| crystal | space group | case | functional | remark | result |
|---|---|---|---|---|---|
| Zn₂Co₃IrS₈(11-23) surface | R-3m | nonmagnetic calculation | r2SCAN | may be polar | specific surface energy 1.10 J m⁻² |
| CaAg₂SiSe₄ | I222 | - | r2SCAN+rVV10 | without LO-TO splitting | top zone-centre optical mode 412 cm^-1 |
| Ni₃Ga₂Al | P4/mmm | - | r2SCAN | - | colour parameter L* 70; colour parameter a* -5; CIELAB b* -5; C*ab 7 |
| CuZnGaSe₃ | Cm | 300 K | r2SCAN | - | median mean free path of heat carriers 130 nm; median group speed of heat-conducting phonon modes 2.4 km/s; median lifetime of heat-carrying phonons 54 ps |